First-principles data

Within DFT (r2SCAN), MnCoRhSb (F$\bar{4}$3m) is found to have an unscreened Drude plasma frequency ħω_p of 5.03 eV, an energy of the lowest-lying plasmon of 1.23 eV, a spectral width of the transmission window above the plasmon of 0.00 eV, an α$_s$ (opaque sample) of 51 %, a luminous transmittance T$_{lum}$ for a 10 nm thin film of 21 % and a mean imaginary part of the interband dielectric function from 800 to 2500 nm of 4.8.

O vacancy in SrY2O4 (Pnma) (site 4c at 0.49 0.25 0.28) was studied in hybrid DFT (HSE06) (remark: further charges may be stable), where its PL FWHM (300 K, hole capture, initial charge +1) equals 0.60 eV.